Computed values

BaMnP₂S₈ (P-3, trigonal) by r²SCAN+SOC => magnetic anisotropy constant 0.048 MJ/m³, magnetic anisotropy energy 0.078 meV per magnetic atom, spin magnetisation 0.13 T